DFT results

Antisite Zn on the Mg sublattice in monoclinic ordered Mg$_{0.75}$Zn$_{0.25}$O (space group Cm, no. 8) (Wyckoff 2a (0.5, 0, 0.5), at the chemical potential limit that most favors the defect) was studied in r2SCAN with HSE06 band edges (remark: Its formation energy is below zero at every Fermi level, so either the crystal takes up this defect in bulk, or a competing phase that would limit it isn't listed), where its formation energy (charge 0, Fermi level at VBM) equals -0.15 eV. Co3PtN (space group Pm-3m) was studied in r2SCAN, where its DOS at the Fermi level (SOC included) equals 0.90 per eV per atom and its cohesive energy per atom with spin-orbit coupling (SOC) equals 4.79 eV atom⁻¹. Within evGW@r2SCAN, trigonal In$_5$Ga$_3$Se$_7$S (space group P3m1, no. 156) is found to have a theoretical E$_g$ of 1.68 eV. In the lab, unstrained SiC (2H, P63mc) shows an electronic permittivity of 6.84 (along c) and a refractive index of 2.6686 (at 500 nm). Within r2SCAN, 2H-silicon carbide (space group P6$_3$mc, no. 186) (shear strain of +6.75% between the [11-20] and [1-100] directions) is found to have a lowest Γ-point phonon frequency excluding acoustic modes (imaginary reported as negative) of 265.7 1/cm, an average electronic part of the relative permittivity of 6.637 and an orientationally averaged refractive index in the long-wavelength limit of 2.576. tetragonal BaPuO$_2$N (space group P4/mmm, no. 123) was studied in r2SCAN, where its conduction-band density-of-states effective mass equals 9.3 m0, its conduction band effective density of states N$_c$ at 300 K equals 7.2e+20 cm⁻³, its gap to the next-higher conduction band in the same spin channel equals 0.19 eV, its energy distance to the bottom of the conduction band of opposite spin equals 0.12 eV, its hole mass equals 2.4 m0 and its hole DOS effective mass equals 1.9 m0. Holes in YScO3 (space group P63/mmc) was studied in r2SCAN+SOC, where its peak thermoelectric power factor per relaxation time at 300 K equals 22 ×10¹⁰ W/(m K² s) and its peak thermoelectric power factor per relaxation time at 600 K equals 51 ×10¹⁰ W/(m K² s). Within HSE06, monoclinic KNaY$_2$Cl$_8$ (space group P2/m, no. 10) is found to have a theoretical minimum vertical gap between the valence and conduction bands of 5.59 eV and a theoretical band-gap energy (incl. SOC) of 5.56 eV. Within Meep, on r2SCAN+U with the gap of HSE06, triclinic Li$_2$Cu$_5$Si$_4$O$_{14}$ (space group P-1, no. 2) is found to have a WGP extinction ratio at 365 nm of 0.0 dB and a wire grid polarizer transmission (365 nm) of 96 %. Within r2SCAN, orthorhombic BaPd$_5$Al$_2$ (space group Immm, no. 71) is found to have a bulk elastic modulus of 94 GPa. Within r2SCAN with HSE06 band edges, a Co vacancy in half-Heusler HfCoSb is found to have a (+/0) charge transition level above the VBM of 1.44 eV and a (+/0) charge transition level below the CBM of 0.03 eV. Within r2SCAN, tetragonal YAg$_8$Al$_4$ (space group I4/mmm, no. 139) is found to have a plasma frequency of 4.65 eV, an RMS Fermi velocity of 6.73 ×10⁵ m/s, a figure of merit ρ$_{0λ}$ of 16.3 ×10⁻¹⁶ Ω m², a plasma frequency along the direction where it is lowest of 4.56 eV, a largest principal plasma frequency of 4.82 eV and a ρ × λ (best axis) of 15.0 ×10⁻¹⁶ Ω m². Within r2SCAN+U, CuNi3O6 (space group Cmmm) is found to have a bare conduction-electron plasma energy E$_p$ of 1.61 eV, a smallest principal Drude plasma energy ħω_p of 0.54 eV, a lowest-energy plasmon of 8.64 eV, a total solar absorptance of an opaque surface of 58 %, a visible light transmission (VLT) through a 10 nm film of 39 % and a hyperbolic bandwidth of 0.00 eV. Within r2SCAN+rVV10, monoclinic RbLiSnCl$_4$ (space group P2$_1$/m, no. 11) is found to have an electron effective mass along b of 1.2 m0, an electron mass 7° off the [101] direction of 3.5 m0 and an electron mass 11° off the [10−1] direction of 3.8 m0. orthorhombic Mn$_3$RhP$_2$ (space group Pmc2$_1$, no. 26) was studied in r2SCAN, where its stiffness coefficient c$_{44}$ equals 54.3 GPa, its stiffness coefficient c$_{55}$ equals 64.4 GPa and its stiffness coefficient c$_{66}$ equals 55.4 GPa. Within r2SCAN+U, tetragonal praseodymium chromate(V) (PrCrO$_4$) (space group I4$_1$/amd, no. 141) is found to have a mass density of 4.86 g/cm^3 and an energy above the convex hull of competing phases of 1 meV/atom. Within PBEsol, tetragonal Zr$_4$LiZn$_3$ (space group P4/mmm, no. 123) is found to have a cell volume per atom of 17.9 Å³ per atom.